HoMoO4Br (P-1, No. 2); r²SCAN shifted to the HSE06 gap (remark: 4f levels left out); onset of direct absorption at 1 per μm 3.90 eV; theoretical onset above band gap 0.91 eV; onset of direct absorption at 10 per μm 4.38 eV; direct absorption at 589 nm 0.00 per μm; efficiency of an ideal solar cell 0.5 μm thick by direct absorption 0.5 %
Li2NiP2O7 (P21); r²SCAN+U shifted to the HSE06 gap; onset of direct absorption at 1 per μm 5.94 eV; theoretical onset above band gap 0.06 eV; onset of direct absorption at 10 per μm 6.52 eV; direct absorption at 589 nm 0.00 per μm; efficiency of an ideal solar cell 0.5 μm thick by direct absorption 0.0 %
KLaTiS4 (P2_1/m, No. 11); r²SCAN+rVV10 shifted to the HSE06 gap; onset of direct absorption at 1 per μm 3.25 eV; theoretical onset above band gap 0.22 eV; onset of direct absorption at 10 per μm 3.48 eV; direct absorption at 589 nm 0.00 per μm; efficiency of an ideal solar cell 0.5 μm thick by direct absorption 2.5 %
Ba2SeS (Pmmn, No. 59); r²SCAN+rVV10 shifted to the HSE06 gap; onset of direct absorption at 1 per μm 3.06 eV; theoretical onset above band gap 0.17 eV; onset of direct absorption at 10 per μm 3.36 eV; direct absorption at 589 nm 0.00 per μm; efficiency of an ideal solar cell 0.5 μm thick by direct absorption 3.7 %
C6H12N2O3 (P-1); r²SCAN+rVV10 shifted to the HSE06 gap; onset of direct absorption at 1 per μm 6.21 eV; theoretical onset above band gap 0.09 eV; onset of direct absorption at 10 per μm 6.28 eV; direct absorption at 589 nm 0.00 per μm; efficiency of an ideal solar cell 0.5 μm thick by direct absorption 0.0 %
C6H17BClN (P2_1, No. 4); r²SCAN+rVV10 shifted to the HSE06 gap; onset of direct absorption at 1 per μm 7.62 eV; theoretical onset above band gap 0.40 eV; onset of direct absorption at 10 per μm 8.37 eV; direct absorption at 589 nm 0.00 per μm; efficiency of an ideal solar cell 0.5 μm thick by direct absorption 0.0 %
KNa2AuO2 (Pnnm, No. 58); r²SCAN shifted to the HSE06 gap; onset of direct absorption at 1 per μm 3.79 eV; theoretical onset above band gap 0.23 eV; onset of direct absorption at 10 per μm 4.12 eV; direct absorption at 589 nm 0.00 per μm; efficiency of an ideal solar cell 0.5 μm thick by direct absorption 0.4 %
CuHPO3·2H2O (P2_12_12_1, No. 19); r²SCAN shifted to the HSE06 gap; onset of direct absorption at 1 per μm 4.56 eV; theoretical onset above band gap 0.17 eV; onset of direct absorption at 10 per μm 4.89 eV; direct absorption at 589 nm 0.00 per μm; efficiency of an ideal solar cell 0.5 μm thick by direct absorption 0.0 %
C16H13N3S (P-1, No. 2); r²SCAN+rVV10 shifted to the HSE06 gap; onset of direct absorption at 1 per μm 3.18 eV; theoretical onset above band gap 0.10 eV; onset of direct absorption at 10 per μm 3.26 eV; direct absorption at 589 nm 0.00 per μm; efficiency of an ideal solar cell 0.5 μm thick by direct absorption 2.9 %
SbPO2F6 (P-1); r²SCAN+rVV10 shifted to the HSE06 gap; onset of direct absorption at 1 per μm 7.47 eV; theoretical onset above band gap 0.55 eV; onset of direct absorption at 10 per μm 7.94 eV; direct absorption at 589 nm 0.00 per μm; efficiency of an ideal solar cell 0.5 μm thick by direct absorption 0.0 %
Ca4P6O19 (P-1, No. 2); r²SCAN shifted to the HSE06 gap; onset of direct absorption at 1 per μm 8.30 eV; theoretical onset above band gap 0.86 eV; onset of direct absorption at 10 per μm 8.91 eV; direct absorption at 589 nm 0.00 per μm; efficiency of an ideal solar cell 0.5 μm thick by direct absorption 0.0 %
MgV4O10 (P-1, No. 2); r²SCAN+U shifted to the HSE06 gap; onset of direct absorption at 1 per μm 3.26 eV; theoretical onset above band gap 0.18 eV; onset of direct absorption at 10 per μm 3.49 eV; direct absorption at 589 nm 0.00 per μm; efficiency of an ideal solar cell 0.5 μm thick by direct absorption 2.3 %
C18H36La2O18S6 (P-1, No. 2); r²SCAN+rVV10 shifted to the HSE06 gap; onset of direct absorption at 1 per μm 5.45 eV; theoretical onset above band gap 0.30 eV; onset of direct absorption at 10 per μm 6.40 eV; direct absorption at 589 nm 0.00 per μm; efficiency of an ideal solar cell 0.5 μm thick by direct absorption 0.0 %
P4N3Cl11 (R3, No. 146); r²SCAN+rVV10 shifted to the HSE06 gap; onset of direct absorption at 1 per μm 4.29 eV; theoretical onset above band gap 0.01 eV; onset of direct absorption at 10 per μm 4.37 eV; direct absorption at 589 nm 0.00 per μm; efficiency of an ideal solar cell 0.5 μm thick by direct absorption 0.0 %
hydrogen bromide phase III; r²SCAN+rVV10 shifted to the HSE06 gap; onset of direct absorption at 1 per μm 6.08 eV; theoretical onset above band gap 0.15 eV; onset of direct absorption at 10 per μm 6.88 eV; direct absorption at 589 nm 0.00 per μm; efficiency of an ideal solar cell 0.5 μm thick by direct absorption 0.0 %
Zn2ScO2(PO4) (C2/c); r²SCAN shifted to the HSE06 gap; onset of direct absorption at 1 per μm 5.02 eV; theoretical onset above band gap 0.07 eV; onset of direct absorption at 10 per μm 6.04 eV; direct absorption at 589 nm 0.00 per μm; efficiency of an ideal solar cell 0.5 μm thick by direct absorption 0.0 %
RbPb2VCl8 (P2/m, No. 10); r²SCAN+U+rVV10 shifted to the HSE06 gap; onset of direct absorption at 1 per μm 2.91 eV; theoretical onset above band gap 0.05 eV; onset of direct absorption at 10 per μm 4.73 eV; direct absorption at 589 nm 0.00 per μm; efficiency of an ideal solar cell 0.5 μm thick by direct absorption 2.9 %